Computed values

compound, symmetry, method, result
ordered Si₀.₅Ge₀.₅, Imm2, MACE-MPA-0 (machine-learned potential), cell volume (12 atoms) 260.6 Å³
Sc₄Zr₂TiO₁₂, R3̄, SevenNet-0+D3(BJ) (machine-learned potential), "cell volume (hexagonal axes, Z = 3) 662.8 Å³; volume per atom 11.63 Å³"
ZnAs2Te, R3m, HSE06+D3, cell volume (hexagonal axes) 295.5 Å³; number of atoms in the cell 12
AgInBi, R3m, PBEsol, "cell volume (hexagonal axes, Z = 3) 218.3 Å³"
orthorhombic barium dichloride, Pnma, PET-OMat-S (machine-learned potential), cell volume 369.5 Å³; number of formula units Z 4
MgHfMn₂, Pmc2₁, r2SCAN, cell volume 844.3 Å³; number of formula units Z 12; volume per atom 17.59 Å³
ScPdSn, F4̄3m, LDA, cell volume 245.3 Å³; number of formula units Z 4
CsRbHCl, R3m, r2SCAN, cell volume (hexagonal axes) 417.8 Å³; number of formula units Z 3; volume per atom 34.81 Å³
CaHfCu4Al2, P-6m2, rVV10, cell volume (Z = 1) 135.5 Å³
Ba2Ag3Ga, Pmm2, r2SCAN+SOC, cell volume 175.6 Å³; number of formula units Z 1
Cs2PdF3Br, Amm2, r2SCAN, cell volume 364.2 Å³; number of formula units Z 2
calcium dichloride (CaCl₂), Fm3̄m, SCAN, cell volume 297.5 Å³; number of formula units Z 4
Cr2Fe3Ge2, R3m, r2SCAN, cell volume (hexagonal axes) 280.3 Å³; number of formula units Z 3; volume per atom 13.35 Å³
PbGeSi₄N₈, I4̄, PBEsol, cell volume (Z = 2) 307.3 Å³
Sc2Co2GeSi, P4mm, MACE-MPA-0 (machine-learned potential), cell volume 94.99 Å³; number of formula units Z 1; volume per atom 15.83 Å³
YFe10Si2, C2/m, r2SCAN, cell volume 335.9 Å³; number of atoms in the cell 26
Tl2TaSBr5, I4mm, r2SCAN, cell volume 557.7 Å³; number of atoms in the cell 18; volume per atom 30.98 Å³
ScTeCl, C2/m, r2SCAN+rVV10, cell volume 1048 Å³; number of formula units Z 12
In4GaSb5, I-4, HISS, cell volume 661.2 Å³; number of formula units Z 2
Li₅SbS₃I₂, Pnnm, r2SCAN, cell volume 1067 Å³; number of atoms in the cell 44
Hf₃Nb₂N₅, R3̄m, PET-OMAD-S (machine-learned potential), cell volume (hexagonal axes) 330.0 Å³; number of formula units Z 3
HfSSe, P-3m1, r2SCAN+rVV10, cell volume (6 atoms) 142.3 Å³; volume per atom 23.72 Å³
ScMnGe, P-62m, HSE06, cell volume (9 atoms) 163.5 Å³
Hf₄SnPbAs₆, I4̄2m, PBEsol, cell volume (Z = 2) 478.8 Å³
Sc₄BiS₃, Pmmm, r2SCAN, cell volume 161.6 Å³; number of formula units Z 1; volume per atom 20.20 Å³
Na₂Al₂S₃Te, C2, LDA, cell volume 378.1 Å³; number of formula units Z 2; volume per atom 23.63 Å³
IrGe₂, I4/mcm, r2SCAN, cell volume (Z = 4) 190.7 Å³; volume per atom 15.89 Å³
Mg₂Zn₂S₃Te, Pmmm, PET-OMat-S (machine-learned potential), cell volume 155.2 Å³; number of formula units Z 1; volume per atom 19.41 Å³
Ga₂In₈AsP₃Sb₆, Pm, PBEsol, cell volume 599.0 Å³; number of atoms in the cell 20; volume per atom 29.95 Å³
cubic Laves phase NbCo₂, -, PBEsol, cell volume 292.9 Å³; number of atoms in the cell 24; volume per atom 12.20 Å³
In2TeSe, P-3m1, HSE06+D3, cell volume 265.6 Å³; number of formula units Z 2
diantimony tritelluride (Sb₂Te₃), C2/m, BEEF-vdW, cell volume (10 atoms) 350.0 Å³; volume per atom 35.00 Å³